Calculations on VTaCN (P-6m2) with DFT-PBEsol yield a minimum optical phonon frequency ω_min at the Γ point (imaginary modes negative) of 211.9 cm⁻¹.
With PBE+D3(BJ), we obtain for a sheet of SnSe2 (two layers, parallel, Se over Se) an adhesion energy between the two layers of 0.205 J/m².
With r²SCAN+U, we obtain for Mn4Pd9O26 (Pnnm) a ρ_calc of 6.74 g/cm^3 and a decomposition energy (negative if stable) of 15 meV per atom.
With DFT (r2SCAN), we obtain for Na₃Tl (Pm-3n) an E_f of -0.1 eV/atom.
Calculations on Rb₂CrF₆ (I4/mmm) with DFT-PBE yield a ρ_calc of 3.35 g/cm^3 and an E_coh per atom of 4.15 eV/atom.
Calculations on Nb₂CSi (P-6m2) with DFT-PBEsol yield a ρ_calc of 6.893 g/cm^3, an average nearest-neighbor distance of 2.354 Å, a unit cell dimension a of 2.998 Å, a c lattice constant of 6.992 Å and a mean bond length between the Nb site and its 3 nearest neighbours of 2.237 Å.
Calculations on Mg₃TiB₈ (P6/mmm) with DFT-PBEsol yield a density of states within about 0.4 eV of the Fermi energy of 0.273 states/eV per atom, an arithmetic mean of the Voigt and Reuss shear moduli of 150.7 GPa, a Young's modulus E in the Hill approximation of 351.8 GPa, a C11 of 479.8 GPa, a C12 of 56.58 GPa and a C13 of 61.71 GPa.
Calculations on K₂Ga₆Se₇ (P-6) with r²SCAN+rVV10 yield a magnetic moment per atom of 0.0 μB per atom.
Calculations on LiI (P63mc) (+4.5% shear strain between [11-20] and [0001]) with PET-OMat-S (machine-learned potential) yield a strain energy per atom of 1.025 meV per atom and a shear stress of 0.219 GPa.
With DFT (r2SCAN), we obtain for WMoN (R3m) (using the TaMoN cell parameters) a minimum optical phonon frequency ω_min at the Γ point (imaginary modes negative) of 97.43 cm⁻¹, a phonon-limited basal-plane resistivity at 300 K of 38.40 μΩ cm, a phonon-limited electrical resistivity ρc at 300 K of 56.95 μΩ cm, an e-ph coupling constant of 0.733 and an electron mean free path (EMFP) at 300 K of 2.978 nm.
Calculations on In2TeS (Fmmm) (+3% biaxial strain in the (010) plane) with SevenNet-l3i5 (machine-learned potential) yield a strain energy per atom of 6.367 meV per atom and a direction-averaged in-plane stress σip (positive for tension) of 1.058 GPa.
With DFT-PBEsol, we obtain for SrPtAs (P6₃/mmc) (wavelength: 633, thickness: 10) a CIE b* of 17, a C*ab of 19, a solar absorptivity of a planar surface of 48 %, a T_vis (10 nm film) of 61 % and a hyperbolic bandwidth of 0.71 eV.
With DFT (r2SCAN), we obtain for Rb2Te2 (P-62m) a high-frequency dielectric constant of 4.00.
Calculations on SrSiOS₂ (P2₁2₁2₁) with hybrid DFT (HSE06) yield a computed smallest direct gap of 5.04 eV.
With DFT-PBE, we obtain for CaSn₂F₆ (Pnnm) a ρ_calc of 2.81 g/cm^3, a decomposition energy (negative if stable) of 22 meV per atom and an E_coh per atom of 4.48 eV/atom.
Calculations on In₃PAsSb (Imm2) with PET-OMAD-S (machine-learned potential) yield an average volume per atom of 29 Å³ per atom.